First-principles data

ZnAlON (Pmc2₁), substitutional Ni on the Zn site / r2SCAN with HSE06 band edges (remark: further charges may be stable) / zero-phonon line for electron capture in charge state +1 2.45 eV / d_FC (electron capture, initial charge state +1) 0.57 eV / mean energy of the phonons coupled to electron capture by a center of charge +1 76 meV / lower bound on the Huang–Rhys factor S for electron capture in charge state +1 7.4 / PL band maximum ħω_max for radiative capture of a CBM electron in charge state +1 1.88 eV
Ga₃Al₂P₃S₃ (Pmm2), substitutional Eu on the Ga site, Wyckoff position 2h (0.5, 0.17, 0.49) / r2SCAN with HSE06 band edges / zero-phonon line for electron capture in charge state 0 1.51 eV / d_FC (electron capture, initial charge state 0) 0.14 eV / PL band maximum ħω_max for radiative capture of a CBM electron in charge state 0 1.37 eV / emission bandwidth at 300 K for electron capture by a center of charge 0 0.20 eV
enargite-type copper selenophosphate, interstitial H / r2SCAN with HSE06 band edges / zero-phonon line energy E_ZPL for capture of a hole by the defect with charge 0 0.58 eV / reorganization energy for hole capture by the q = 0 defect 0.08 eV / mean phonon energy ħω for hole capture at q = 0 25 meV / lower-bound Huang-Rhys factor for capture of a hole by the defect with charge 0 3.2 / crossing-point barrier for nonradiative multiphonon hole capture by the center in charge state 0 0.77 eV / vertical emission energy for radiative hole capture by the 0 state 0.50 eV
λ-praseodymium orthoborate, Pr vacancy / r2SCAN with HSE06 band edges (remark: further charges may be stable) / zero-phonon line for electron capture in charge state -2 4.25 eV / d_FC (electron capture, initial charge state -2) 1.44 eV / mean energy of the phonons coupled to electron capture by a center of charge -2 78 meV / lower bound on the Huang–Rhys factor S for electron capture in charge state -2 18.4 / classical NMP barrier (e⁻ capture, initial charge state -2) 1.37 eV / PL band maximum ħω_max for radiative capture of a CBM electron in charge state -2 2.81 eV